Computed values

Task: estimate the r2SCAN meta-GGA result for MgZrF6 in Cmcm.
Answer: total magnetic moment 0.00 μB/formula unit

Q: What does r2SCAN+rVV10 give for Ba2YInSe5 in Cmc21?
A: The total magnetic moment is 0.00 μB/formula unit.

Q: What does vdW-DF-C09 give for BaMnAsCl in Cm?
A: The total magnetic moment is 0.00 μB/formula unit.

Q: What does GGA-PBEsol give for GdAuOS in Cmme (remark: another spin order may be lower)?
A: The total magnetic moment is 7.0 μB/formula unit.

Q: What does GGA-PBEsol give for Sr2IrO4 in P2/m (remark: another spin order may be lower)?
A: The total magnetic moment is 0.98 μB/formula unit.

Task: estimate the HSE06 hybrid DFT result for Zn2SnSiN4 in Pmn21.
Answer: total magnetic moment 0.00 μB/formula unit

Q: What does revPBE give for PbCaFeNbO6 in F-43m (remark: another spin order may be lower)?
A: The total magnetic moment is 2.20 μB/formula unit.

Q: What does GGA-PBEsol give for PrGaO3 in R-3c (remark: 4f moments left out)?
A: The total magnetic moment is 0.00 μB/formula unit.